DFT results

formula & space group & system & theory & remark & result \\
\hline
Cu(AsF6)F & Imma, orthorhombic & - & r2SCAN meta-GGA & - & theoretical minimum direct band gap 1.59 eV \\
Na15Sn4 & I-43d, cubic & - & r2SCAN meta-GGA & - & L* 77; CIE a* -3; CIELAB b* (+ yellow, − blue) 4; C* 5 \\
SrPd2Zn4 & P4_2/mnm, tetragonal & - & r2SCAN meta-GGA & - & ρλ along the worst axis 17.2 ×10⁻¹⁶ Ω m² \\
Mg2Al2Se5 & P-3m1, trigonal & Al on the Mg site, under the most favorable growth conditions for the defect & r2SCAN+rVV10 with HSE06 band edges & further charges may be stable & E_form (E_F at midgap) -0.30 eV \\
CeRu2B2 & Fddd, orthorhombic & (1 1 1) face, Ce termination above B & r2SCAN meta-GGA & - & surface energy γ 1.8 J m⁻² \\
cubic InP & F-43m, cubic & C–vacancy complex (C_P–Va_In) & HSE06 hybrid DFT & C_P–v_In(+3) can rearrange into a lower defect; C_P–v_In can rearrange into a lower defect; v_In(0) can rearrange into a lower defect; the host may rearrange around v_In(0); v_In can rearrange into a lower defect & binding energy for E_F at the VBM (> 0 is attractive) 2.73 eV \\
Ta6FeRu & I4/mmm & - & r2SCAN meta-GGA & - & electron occupation of the 5d subshell per tantalum atom 4.0; centroid of the occupied Ta 5d PDOS (E_F = 0) -2.32 eV; electron occupation of the 3d subshell per iron atom 6.8; centroid of the occupied Fe 3d PDOS (E_F = 0) -2.16 eV; electron occupation of the 4d subshell per ruthenium atom 7.3; centroid of the occupied Ru 4d PDOS (E_F = 0) -3.28 eV \\
Fr2MoOCl5 & I4mm & - & r2SCAN+U+rVV10 & - & mean atomic volume 30 Å^3/atom \\
BaB2O4 & Pbcn, orthorhombic & - & r2SCAN meta-GGA & - & max. polar LO freq. 1560 cm^-1 \\
Si39C41 & I-4m2, tetragonal & - & r2SCAN meta-GGA & - & volumetric mass density 3.17 g cm⁻³; energy relative to the most stable decomposition products 46 meV per atom; atomisation energy per atom 6.42 eV atom⁻¹ \\
Ti2NiAl8 & P4/mmm, tetragonal & - & r2SCAN meta-GGA & - & mean atomic volume 15 Å^3/atom \\
ZrCuSn & Pnma & - & r2SCAN meta-GGA & - & main component V_zz of the EFG tensor at Zr -7.23 ×10²¹ V/m²; Zr-site field-gradient asymmetry parameter 0.12; magnitude of C_Q(Zr) 30.8 MHz; highest nuclear quadrupole resonance frequency of zirconium 9.21 MHz; main component V_zz of the EFG tensor at Cu -1.34 ×10²¹ V/m²; Cu-site field-gradient asymmetry parameter 0.76 \\